With r2SCAN meta-GGA, we obtain for Sr5Pd2Sn (I4/mcm) a DOS(EF) of 0.58 per eV per atom. Calculations on Cs3US4 (P2/c) with r2SCAN+rVV10 shifted to the HSE06 gap yield a theoretical offset of the absorption onset above the band gap of 0.47 eV, a photon energy hν at the 10 per micron onset of direct absorption of 3.23 eV, a direct optical absorption coefficient α at λ = 589 nm of 0.00 per μm and an ideal solar cell efficiency for a 0.5 μm thick absorber with direct absorption only of 6.1 %. Calculations on Sr2ScAuO6 (Fm-3m) with MACE-MPA-0 (machine-learned potential) yield a softest optical mode frequency at q = 0 (negative if unstable) of -138.3 cm-1. Calculations on Ca4Sn5Ge2 (P2/m) with r2SCAN meta-GGA yield a Sn 5s electron count per atom (filled states) of 1.6, a Sn 5s-band center vs. EF (occupied states) of -7.13 eV, a Sn 5p electron count per atom (filled states) of 3.1, a Sn 5p-band center vs. EF (occupied states) of -2.51 eV, a Ge 4s electron count per atom (filled states) of 1.5 and a Ge 4s-band center vs. EF (occupied states) of -8.78 eV. With r2SCAN meta-GGA, we obtain for HfZrAuN (Cmcm) a modulus of the zirconium nuclear quadrupole coupling e²Qq/h of 7.18 MHz, a highest Zr NQR frequency of 2.03 MHz, a main component Vzz of the EFG tensor at N of -0.51 ×10²¹ V/m², a modulus of the nitrogen nuclear quadrupole coupling e²Qq/h of 0.255 MHz and a highest N NQR frequency of 0.197 MHz. With MACE-MPA-0 (machine-learned potential), we obtain for Ta3WFe2 (P4/mmm) a Hill-averaged shear modulus GH of 82.92 GPa, a VRH Young's modulus of 222.8 GPa, a c11 of 393.7 GPa, a c12 of 172.3 GPa, a c13 of 166.3 GPa and a c33 of 343.9 GPa. With HSE06 hybrid DFT, we obtain for In4AlP4Sb (Imm2) a theoretical minimum direct energy gap of 1.002 eV. Calculations on KNbO3 (P4mm) (-1% biaxial strain in the (110) plane) with HSE06+BSE yield a lowest direct exciton binding energy of 0.464 eV, an EX (lowest bright state) of 3.355 eV and an index of refraction at 589 nm (excitons included) of 2.404. In the lab, unstrained KNbO3 (Amm2) shows a refractive index of 2.2912 (single crystal, at 600 nm). With DFT (PBEsol), we obtain for Y3NiGa3Si2 (P-62m) (remark: without LO-TO splitting) a highest-frequency Γ mode without LO–TO splitting of 324 cm-1. Calculations on MnPd6Cu (P4/mmm) with r2SCAN meta-GGA (remark: metallic, and in good metals electrons carry most of the heat) yield a Pugh's ratio B/G of 3.21, a P-wave velocity VP of 4.70 km s⁻¹, a shear wave velocity of 2.21 km s⁻¹, a Debye velocity of 2.48 km s⁻¹, a characteristic Debye temperature Θ of 303 K and a minimum lattice thermal conductivity of 0.85 W m⁻¹ K⁻¹. Calculations on the O self-interstitial (O_i) in K2(OH)Br (P21/m) (in the growth that favours it most) with r2SCAN with HSE06 band edges yield a formation energy in the +1 charge state with the Fermi level at the valence band maximum of 1.04 eV, a formation energy in the 0 charge state with the Fermi level at the valence band maximum of 1.89 eV, a formation energy in the -1 charge state with the Fermi level at the valence band maximum of 5.63 eV and a formation energy in the -2 charge state with the Fermi level at the valence band maximum of 10.15 eV. Calculations on AlB2-type ZrB2 (P6/mmm) with vdW-DF3-opt2 yield a B0 of 245 GPa. Experiment gives it a bulk modulus of 215 GPa (AlB2 type).